At the r2SCAN+rVV10 level, RbPaBr5 (space group C2/c) shows a heat of formation of -1.76 eV/atom.

At the r2SCAN+rVV10 level, Pt$_{8}$Te$_{7}$ (space group R3m) shows a heat of formation of -0.23 eV/atom.

According to r2SCAN, U2Ti (space group P6/mmm) has a heat of formation of -0.10 eV/atom.

According to r2SCAN+rVV10, monoclinic Cl6 Te4 U1 (space group C2/m, #12) has a heat of formation of -1.17 eV/atom.